Calculated properties

Crystal	Symmetry	Case	Functional	Remark	Theoretical Eg [eV]	experimental value
TaVP2O10	P4mm	at 6 GPa	N12	-	1.3	-
Mg3Ga	P-6m2	(11-20) surface, 9.5 Å film	HISS	-	0.0	-
RhPd5Al6	Cmmm	-	r²SCAN	-	0.0	-
SrPt4Sb6	C2/c	-	HSE	doubtful: the gap is so narrow that the bands may be crossed or inverted	0.1	-
Mn2CoGe	F-43m	(001) plane strained biaxially by -1%	rSCAN	-	0.0	-
YSc11	P6/mmm	-	r²SCAN	-	0.0	-
YCuAuGa2	P4/nmm	-	r²SCAN	-	0.0	-
PtPd2Sn	P4/mmm	-	optB86b-vdW	-	0.0	-
RbNaSc2S4	P-6m2	-	HSE	-	2.8	-
ScW2Mo	P4/nmm	-	r²SCAN	-	0.0	-
MgSnO3	Pbca	-	r²SCAN	-	2.1	MgSnO3 (phase not stated): optical gap 3.38 eV (film, direct allowed, spray-deposited from 1:1 Mg:Sn solution, annealed at 500 C, Tauc plot)
LaCu2Ga3	P6/mmm	(10-10) plane strained biaxially by -1.6%	AM05	-	0.0	-